Ca(SCN)2 (C2/c), P on S's site, in equilibrium with the phases into which the crystal would decompose by r2SCAN with HSE06 band edges → formation energy at the VBM for charge state +3 1.93 eV, formation energy at the VBM for charge state +2 1.93 eV, formation energy at the VBM for charge state +1 2.29 eV, formation energy at the VBM for charge state 0 3.38 eV, formation energy at the VBM for charge state -1 5.54 eV
3C-SiC (F-43m), Be on Si's site, in the growth that favours it most by r2SCAN with HSE06 band edges (remark: further charges may be stable) → formation energy at the VBM for charge state -1 4.53 eV, formation energy at the VBM for charge state -2 5.96 eV
DyPS₄ (I4₁/acd, No. 142), Cl(S) center, Wyckoff site 32g, x = 0.09, y = 0.11, z = 0.0, growth conditions minimizing the defect's E_form by r2SCAN with HSE06 band edges (remark: further charges may be stable) → formation energy at the VBM for charge state +1 -0.44 eV, formation energy at the VBM for charge state 0 1.40 eV, formation energy at the VBM for charge state -1 3.21 eV
Zn₂SeS (P4̄m2, No. 115), Seᵢ center, growth conditions giving the lowest defect formation energy by r2SCAN with HSE06 band edges → formation energy at the VBM for charge state +2 1.75 eV, formation energy at the VBM for charge state -1 5.72 eV
SrCuSeF (P4/nmm, No. 129), V(Se) center, growth conditions giving the lowest defect formation energy by r2SCAN with HSE06 band edges (remark: further charges may be stable) → formation energy at the VBM for charge state +2 1.53 eV, formation energy at the VBM for charge state 0 2.35 eV, formation energy at the VBM for charge state -1 4.74 eV, formation energy at the VBM for charge state -2 7.25 eV
wurtzite-stannite Cu₂CdGeS₄, Mg(Cu) center, growth conditions giving the lowest defect formation energy by r2SCAN with HSE06 band edges (remark: further charges may be stable) → formation energy at the VBM for charge state +1 -0.20 eV, formation energy at the VBM for charge state 0 1.45 eV
Ba₄Hf₃O₁₀ (I4/mmm, No. 139), Hf(Ba) center, 4e site, x = 0, y = 0, z = 0.3, in the growth limit that most favours the defect by r2SCAN with HSE06 band edges (remark: further charges may be stable) → formation energy at the VBM for charge state +2 -4.72 eV, formation energy at the VBM for charge state 0 4.34 eV
Lu2ZrO5 (Cmcm), F on O's site, site 8f at 0 0.05 0.62, in the growth that favours it most by r2SCAN with HSE06 band edges → formation energy at the VBM for charge state +1 -3.87 eV, formation energy at the VBM for charge state 0 0.94 eV, formation energy at the VBM for charge state -1 6.49 eV